Calculated properties

compound  space group  functional  result
Ti<sub>3</sub>Bi  #11  r2SCAN  density of states at the Fermi level with spin-orbit coupling 1.02 per eV per atom
PdCuSn<sub>2</sub>  #164  r2SCAN  density of states at the Fermi level with spin-orbit coupling 0.31 per eV per atom
Pd4CuSn  C2/m  r2SCAN  density of states at the Fermi level with spin-orbit coupling 0.39 per eV per atom
AmO2  Fm-3m  r2SCAN  density of states at the Fermi level with spin-orbit coupling 0.87 per eV per atom
Y5ZnBi2  Pnma  r2SCAN+rVV10  density of states at the Fermi level with spin-orbit coupling 0.44 per eV per atom
Li<sub>4</sub>Ca<sub>5</sub>Pt<sub>4</sub>  #87  r2SCAN  density of states at the Fermi level with spin-orbit coupling 0.41 per eV per atom; E<sub>coh</sub> (SOC) 3.52 eV atom⁻¹
PdPt<sub>14</sub>Sn  #38  r2SCAN  density of states at the Fermi level with spin-orbit coupling 1.35 per eV per atom
Y<sub>6</sub>AsTe<sub>2</sub>Se<sub>3</sub>  #12  r2SCAN+rVV10  density of states at the Fermi level with spin-orbit coupling 0.38 per eV per atom
Sr<sub>2</sub>Pt<sub>3</sub>ZnSn<sub>4</sub>  #115  r2SCAN  density of states at the Fermi level with spin-orbit coupling 0.40 per eV per atom
Hf<sub>2</sub>Rh<sub>6</sub>C  #225  r2SCAN  density of states at the Fermi level with spin-orbit coupling 0.69 per eV per atom; E<sub>coh</sub> (SOC) 6.45 eV atom⁻¹
Y2Ta2C3  C2/m  r2SCAN  density of states at the Fermi level with spin-orbit coupling 0.43 per eV per atom; E<sub>coh</sub> (SOC) 7.19 eV atom⁻¹
Sr2Pd6AuGe  C2/m  r2SCAN  density of states at the Fermi level with spin-orbit coupling 0.36 per eV per atom